{"formula": "GeSbZr", "sg": "P4/nmm", "xc": "the bands' velocities (r2SCAN, with PBEsol's spin-orbit correction)", "Drude plasma energy at the r2SCAN level, with any correction for the spin-orbit interaction [eV]": 4.33}